Simulation summary

[DFT-r2SCAN] calcium orthotellurate (Ca3TeO6) (R3): atomic volume = 13 Å^3/atom
[r²SCAN+rVV10] NiSc7Br12 (R-3), (31-42) surface, ending in Sc over NiSc5Br12: outward shift δz of outer Sc atoms with respect to mid-slab = -0.36 angstrom
[PET-OMat-S (machine-learned potential)] Cu4PtNb (F-43m) (remark: without LO-TO splitting): highest phonon wavenumber at q = 0 (without LO–TO splitting) = 369 cm⁻¹
[PET-OMat-S (machine-learned potential)] YCsTe2 (P-3m1): lowest Γ-point phonon frequency excluding acoustic modes (imaginary reported as negative) = 42.85 cm⁻¹, lattice thermal conductivity at room temperature, averaged over x, y and z = 1.423 W m⁻¹ K⁻¹, phonon thermal conductivity perpendicular to the c-axis at room temperature = 1.652 W m⁻¹ K⁻¹, lattice thermal conductivity κL along c at room temperature = 0.964 W m⁻¹ K⁻¹, average κL at room temperature (isotopically pure) = 1.427 W m⁻¹ K⁻¹
[DFT-r2SCAN] Ba2PtCuZn6 (R-3m): DOS at the Fermi level = 0.52 per eV per atom
[DFT-r2SCAN] (11-21) Bi2MnY6 surface (P-62m): surface energy σ = 1.0 J m-2
[DFT-HSE06] wurtzite ZnO (P63mc), Al on Zn's site next to F on O's site (remark: shallow levels aren't counted): only thermodynamically stable charge state = 2 e
[HSEsol] Sc5SeS4 (Immm), -0.5% uniaxial strain along [100]: atomic volume = 17 Å^3/atom